Calculated properties

PET-MAD-S 1.6 (machine-learned potential) run on Ga8 Ru1 Zr2 (P4/mmm), neutral Ru on the Zr site, relative to the pure elements, supercell of 44 atoms finished: formation enthalpy = 2.79 eV
HSE06 hybrid DFT run on Hf3 In3 Rh2 (P31m), neutral Hf on the Rh site, relative to the pure elements, supercell of 48 atoms (remark: doubtful: it includes the strain energy of another functional's geometry) finished: formation enthalpy = 4.30 eV
MACE-MPA-0 (machine-learned potential) run on Mg2 N4 Si1 Ti1 (Pmn21), neutral Si vacancy, relative to the pure elements, supercell of 32 atoms finished: formation enthalpy = 9.77 eV
r2SCAN meta-GGA run on VTc (Pm-3m), neutral Tc vacancy, Tc-rich finished: formation enthalpy = 3.35 eV
PET-OMAD-S (machine-learned potential) run on Au3 Cu8 (C2/m), neutral Au vacancy (next to 12 Cu), supercell of 33 atoms, under gold-rich conditions finished: formation enthalpy = 1.61 eV
PET-OMAD-S (machine-learned potential) run on Mo5 Nb1 W2 (I4/mmm), neutral Mo vacancy (next to 8 Mo), relative to the pure elements, supercell of 32 atoms finished: formation enthalpy = 3.57 eV
r2SCAN meta-GGA run on Ag1 In3 Sc4 (P4/mmm), neutral Sc vacancy, at the Sc-rich extreme finished: formation enthalpy = 1.51 eV
r2SCAN meta-GGA run on Al1 Ge3 La2 Pt4 (P-4m2), neutral Pt vacancy (site 1 of 3), relative to the pure elements, supercell of 30 atoms finished: formation enthalpy = 1.32 eV
r2SCAN meta-GGA run on Ni3 Sb1 (Pmmn), neutral Ni vacancy, Wyckoff position 2a at (0.25, 0.25, 0.18), Ni-rich limit finished: formation enthalpy = 0.18 eV
MS-B86bl run on SrCaAuSi3 (Fmmm), neutral Sr-on-Ca antisite, 24-atom cell, from the pure elements (remark: doubtful: it includes the strain energy of another functional's geometry) finished: formation enthalpy = 0.07 eV
r2SCAN meta-GGA run on Hf2 O5 Sr1 (Amm2), neutral O vacancy, at the O-rich extreme finished: formation enthalpy = 7.19 eV
MACE-MPA-0 (machine-learned potential) run on Ba2AgSbO6 (I4/m), neutral Sb vacancy, 50-atom cell, from the pure elements finished: formation enthalpy = 8.64 eV